| compound | space group | method | spectral reflectance R(λ) at 450 nm [%] | spectral reflectance R(λ) at 550 nm [%] | spectral reflectance R(λ) at 633 nm [%] | spectral reflectance R(λ) at 650 nm [%] |
|---|---|---|---|---|---|---|
| MnAu2 | I4/mmm, #139 | r²SCAN | 42 | 46 | 44 | 47 |
| Zr7Ni3 | P63mc, #186 | r²SCAN | 54 | 55 | 58 | 59 |